compound & space group & functional & remark & result \\
\hline
CsAgRuCl6 & P312 & PBEsol & - & unit cell volume (9 atoms) 280.3 Å³; volume per atom 31.15 Å³ \\
Cd1 O2 Te3 Zn4 & R3m, No. 160 & r²SCAN+D3(BJ) & - & unit cell volume (hexagonal axes, Z = 3) 659.3 Å³; volume per atom 21.98 Å³ \\
Al1 Cu1 Hf1 & Imm2, No. 44 & r²SCAN & - & volume of the conventional unit cell 195.1 Å³; number of formula units Z 4 \\
Rh2 Ru1 Zn1 & I4̄m2, No. 119 & LDA & - & unit cell volume (Z = 2) 104.7 Å³; volume per atom 13.09 Å³ \\
CrCo & R-3m & mBEEF & - & unit-cell volume (hexagonal axes, 6 atoms) 62.23 Å³ \\
Al1 W8 & I4/mmm, No. 139 & GFN1-xTB (tight binding) & - & cell volume V 299.4 Å³; number of atoms in the cell 18 \\
Cu3AlTe4 & Pmn21 & r²SCAN & - & unit cell volume 418.1 Å³; number of atoms in the cell 16; volume per atom 26.13 Å³ \\
I2 Mo1 P2 W1 & P6̄m2, No. 187 & rev-vdW-DF2 & - & volume of the unit cell 122.0 Å³; number of atoms in the cell 6 \\
Ba1 Ca8 Sr1 & P4/m, No. 83 & PET-OMAD-S (machine-learned potential) & - & unit-cell volume 431.9 Å³; number of formula units Z 1; volume per atom 43.19 Å³ \\
RuPd4CoSi3 & Amm2 & HISS & - & cell volume V (18 atoms) 237.1 Å³ \\
YInSc2O6 & R32 & PBEsol & - & volume of the unit cell (hexagonal axes) 368.6 Å³; number of formula units Z 3 \\
AgAlO2 & R-3m & PBE & - & unit cell volume (hexagonal axes) 129.9 Å³; number of atoms in the cell 12 \\
Al2 Ni1 Rh1 & Fm3̄m, No. 225 & r²SCAN & - & unit-cell volume 201.8 Å³; number of formula units Z 4 \\
Cl1 Lu1 S1 & Pbcn, No. 60 & r²SCAN+D4 & - & unit cell volume (Z = 12) 1066 Å³ \\
BaMg2Au2Ga2 & R-3m & r²SCAN & - & unit-cell volume (hexagonal axes) 487.8 Å³; number of atoms in the cell 21; volume per atom 23.23 Å³ \\
Bi2 O1 S2 & C2/m, No. 12 & SevenNet-0 (machine-learned potential) & - & unit cell volume (Z = 4) 504.2 Å³; volume per atom 25.21 Å³ \\
B6 Be2 Ni21 & Fm3̄m, No. 225 & r²SCAN & - & cell volume V 1086 Å³; number of formula units Z 4 \\
C1 Ga1 Mg3 & Pm3̄m, No. 221 & PET-MAD-S 1.6 (machine-learned potential) & - & unit-cell volume 83.42 Å³; number of formula units Z 1 \\
SrZrO₃ (strontium zirconate) & R3̄, No. 148 & r²SCAN & - & unit cell volume (hexagonal axes, Z = 6) 449.5 Å³ \\
In2NP & P-6m2 & MACE-MPA-0+D3(BJ) (machine-learned potential) & - & cell volume V 79.46 Å³; number of formula units Z 1 \\
Cu2AuSn & P4/mmm & PBEsol & - & conventional cell volume 61.94 Å³; number of atoms in the cell 4 \\
arsenopyrite-type rhodium diphosphide & - & rSCAN & - & cell volume V (12 atoms) 182.4 Å³ \\
Cr1 F6 Mn1 & R3̄, No. 148 & SevenNet-0 (machine-learned potential) & - & volume of the conventional unit cell (hexagonal axes) 322.4 Å³; number of formula units Z 3 \\
orthorhombic lutetium molybdate & - & PBE0 & - & cell volume (Z = 4) 1376 Å³ \\
Al12 W1 & Im3̄, No. 204 & PBEsol & - & unit cell volume 428.6 Å³; number of formula units Z 2 \\
Pt8 V1 & I4/mmm, No. 139 & PET-OMat-S (machine-learned potential) & - & cell volume (18 atoms) 274.6 Å³ \\
In1 Y3 Zn2 & P4/mmm, No. 123 & SevenNet-0 (machine-learned potential) & - & unit-cell volume 145.2 Å³; number of atoms in the cell 6 \\
Mg2 S3 Te1 Zn2 & R3m, No. 160 & HSE06 & - & volume of the conventional unit cell (hexagonal axes, 24 atoms) 562.4 Å³ \\
Br1 Cl3 Pb2 & R3m, No. 160 & r²SCAN & - & unit cell volume (hexagonal axes) 540.2 Å³; number of formula units Z 3 \\
Ag8GeS6 & Pna21 & PBE & it relaxed far from the starting structure & cell volume 1251 Å³; number of formula units Z 4 \\
Ca3PbF8 & P4/mmm & PET-MAD-S 1.6 (machine-learned potential) & - & volume of the unit cell 173.3 Å³; number of formula units Z 1 \\
Ba2 Pa1 S6 Sb1 & P4/mmm, No. 123 & r²SCAN+rVV10 & - & unit cell volume (Z = 1) 281.8 Å³ \\